DFT results

With r2SCAN meta-GGA, we obtain for MgPtF₆ (magnesium platinum fluoride) [R-3] a frequency of the highest polar LO mode of 669 cm⁻¹.
With r2SCAN+rVV10, we obtain for the Bi_Sn defect (site 2 of 2) in MgSn₄Se₅ (magnesium tin selenide) [C2/m] (1 out of 12) an electronic DOS in a window of about ±0.4 eV centered on the Fermi energy of 0.176 states/eV per atom.
With r2SCAN+rVV10, we obtain for C₅H₁₀N₂S₅ [P-1] an electron effective mass at 9° from the a axis of 1.9 m_e, an effective mass m_n* for electrons 10° away from [011] of 3.6 m_e and an effective mass m_n* for electrons 19° away from [01−1] of 5.9 m_e.
Calculations on ZnBeS₂ (zinc beryllium sulfide) [Pmm2] with HSE06 hybrid DFT yield a ΔH_f of -1.05 eV/atom.
Calculations on holes in Pd-Ga compound Pd₃Ga₇ [Im-3m] with r2SCAN with spin–orbit coupling (remark: The undoped crystal's own electrons and holes change the coefficient by 10 μV/K or more up to 10²¹ per cm³ at 300 K, up to 10²¹ at 600 K and up to 10²¹ at 900 K, and the second set's often at heavier doping and lower temperature too. Those values hang on the overlap, and on giving electrons and holes the same relaxation time. HSE06 gives these bands no gap) yield a S (300 K, doping 1e+18 cm⁻³) of 2 uV/K, a S (300 K, doping 1e+19 cm⁻³) of 2 uV/K, a S (300 K, doping 1e+20 cm⁻³) of 1 uV/K and a S (300 K, doping 1e+21 cm⁻³) of 2 uV/K.
Calculations on mobile electrons in scandium thiophosphate (ScPS₄) [P-1] with HSE06 with spin–orbit coupling yield a S (600 K, doping 1e+18 cm⁻³) of -650 uV/K, a S (600 K, doping 1e+19 cm⁻³) of -452 uV/K, a S (600 K, doping 1e+20 cm⁻³) of -256 uV/K and a S (600 K, doping 1e+21 cm⁻³) of -81 uV/K.
With HSE12s, we obtain for Pt1 S2 Sn1 Te2 [P2/m] (ε_[100] = -1.2%, uniaxial) a calculated E_gap of 0.53 eV.
Calculations on Gd₃Pt₂Si₄ (gadolinium platinum silicide) [C2/m] with r2SCAN meta-GGA yield a DOS(E_F) (with SOC) of 0.42 per eV per atom.
With r2SCAN meta-GGA, we obtain for the Mg-Zn-Ga compound MgZn₁₁Ga [C2/m] an elastic modulus c46 of -1.2 GPa.
Calculations on KSr₃RhO₆ (potassium strontium rhodium oxide) [R-3c] with r2SCAN meta-GGA yield a G of 47.0 GPa, a Young's modulus of 119 GPa, a Poisson's ratio of 0.27, a ρ_calc of 5.12 g/cm^3, a bulk modulus −V(∂P/∂V) of 85.8 GPa and an elastic anisotropy index Aᵁ of 0.06.
With r2SCAN meta-GGA, we obtain for MgHfRh2 [Fm-3m] an imaginary part of the interband dielectric function at 3 eV of 9.6 and an imaginary part of the interband dielectric function at 5 eV of 13.
With Hartree-Fock, we obtain for cubic zirconium(IV) nitride (remark: without LO-TO splitting) an ω_max(Γ) of 765 cm⁻¹.
With HSE06 hybrid DFT, we obtain for a random substitutional alloy of Cu₀.₃₃₃Ag₂.₆₆₇PSe₄ [Pmn2₁] a calculated band gap including spin-orbit coupling of 1.43 eV.
Calculations on Br5 I1 Tl2 V1 [Imm2] with r2SCAN+U+rVV10 yield a hole density-of-states effective mass of 1.2 m_e, a hole effective density of states (Nv) at 300 K of 3.5e+19 per cm³ and a separation of the two highest valence bands in the VBM spin channel of 0.00 eV.
Calculations on Cu₂PtBr₆ (copper platinum bromide) [R-3] with r2SCAN+rVV10 yield a calculated minimum vertical band gap in the presence of SOC of 0.95 eV.
Calculations on the Y-Cu-Al compound YCu₂Al [R-3m] with r2SCAN meta-GGA yield a plasma frequency of 5.13 eV, a Fermi-surface rms average of v_F of 7.03 ×10⁵ m/s, a product of resistivity and mean free path of 13.7 ×10⁻¹⁶ Ω m², a minimum plasma frequency of 3.72 eV, a maximum Drude plasma frequency of 5.71 eV and a ρλ product along the best axis of 11.4 ×10⁻¹⁶ Ω m².
With optB86b-vdW, we obtain for Ga2TeS [Pnnm] a ΔH_f of -0.47 eV/atom.
Calculations on C₁₂H₈N₆O₂S₂ [P-1] with r2SCAN+rVV10 yield a number of 2p electrons per carbon atom in filled states of 2.6, a carbon 2p band centre (filled states only, valence band top at zero) of -5.71 eV, a number of 1s electrons per hydrogen atom in filled states of 0.6, a hydrogen 1s band centre (filled states only, valence band top at zero) of -6.77 eV, a number of 2p electrons per oxygen atom in filled states of 4.4 and an oxygen 2p band centre (filled states only, valence band top at zero) of -4.61 eV.
With r2SCAN meta-GGA, we obtain for amorphous Co77Ta12B11 (remark: a learned potential made the glass) a density d of 10.3 g/cm^3.
Calculations on rhombohedral BaTiF₆ (11-20) on cubic AlAs (110) with r2SCAN+rVV10 with HSE06 band edges yield a VBO (BaTiF₆ − AlAs) of -5.93 eV and a CBO (BaTiF₆ − AlAs) of -1.27 eV.
Calculations on the (001) surface of SmEr3S6 [P21/m] (ending in S over Er, from the bulk band edges) with HSE06 hybrid DFT (remark: 4f levels left out) yield a VBM depth below vacuum of 5.53 eV.
With HSE06 hybrid DFT, we obtain for F7 Ge1 Li3 [Cm] a calculated E_gap of 8.01 eV.
Calculations on the Rb-Tl-Bi compound Rb₃Tl₇Bi₄ [C2/m] with r2SCAN+rVV10 yield an atomic volume of 35.2 Å3/atom.
With r2SCAN meta-GGA, we obtain for the Fe-Pd compound FePd₂ [I4/mmm] an elastic modulus c11 of 276 GPa, an elastic modulus c12 of 106 GPa, an elastic modulus c13 of 149 GPa, an elastic modulus c33 of 237 GPa, an elastic modulus c44 of 86.2 GPa and an elastic modulus c66 of 35.0 GPa.